Calculated properties

| crystal | symmetry | case | method | remark | result |
|---|---|---|---|---|---|
| hexagonal LaAuGa | P$\bar{6}$m2, hexagonal | - | r2SCAN | - | electrons per atom (filled shells, La 5d) 2.1; band centre from the Fermi level (filled shells, La 5d) -2.62 eV; electrons per atom (filled shells, La 4f) 0.2; band centre from the Fermi level (filled shells, La 4f) -1.76 eV; electrons per atom (filled shells, Au 5d) 9.5; band centre from the Fermi level (filled shells, Au 5d) -4.98 eV |
| Li2TiF6 | P-31m | - | HSE06+BSE | - | binding energy of the lowest direct exciton 3.317 eV; energy of the lowest bright exciton 4.456 eV; refractive index at 589 nm with excitons 1.676 |
| Ti6FeRh | I4/mmm | - | r2SCAN | - | absorption of a small sphere in water (400 to 700 nm) 12 μm²/μm³; absorption of a small sphere in water (700 to 1350 nm) 4.7 μm²/μm³ |
| monoclinic Na$_5$Co$_4$O$_9$ | C2/m, monoclinic | - | r²SCAN+U | the magnetic order is undecided | net moment 0.06 μB/atom |
| C20H22N2NiO10S2 | P-1 | - | r²SCAN+rVV10 | - | elastic constant (C44) 22.4 GPa; elastic constant (C55) 15.5 GPa; elastic constant (C66) 14.7 GPa; elastic constant (C14) 0.4 GPa; elastic constant (C15) -0.9 GPa; elastic constant (C16) -2.3 GPa |
| monoclinic Ga$_2$AlP$_3$ | Cm, monoclinic | at 4 GPa | r2SCAN | - | volume 19.5 Å³/atom |
| Y2Fe2B2CN | P4mm | - | r2SCAN | - | plasma frequency 2.45 eV; rms Fermi velocity 3.25 ×10⁵ m/s; resistivity times mean free path 30.3 ×10⁻¹⁶ Ω m²; lowest plasma frequency 1.08 eV; highest plasma frequency 2.90 eV; resistivity times mean free path along best axis 22.0 ×10⁻¹⁶ Ω m² |
| C10H8N8Pt | C2/c | - | r²SCAN+rVV10 | - | electrons per atom (filled shells, Pt 5d) 8.4; band centre from the valence band top (filled shells, Pt 5d) -2.05 eV; electrons per atom (filled shells, C 2p) 2.6; band centre from the valence band top (filled shells, C 2p) -5.50 eV; electrons per atom (filled shells, N 2p) 3.2; band centre from the valence band top (filled shells, N 2p) -5.11 eV |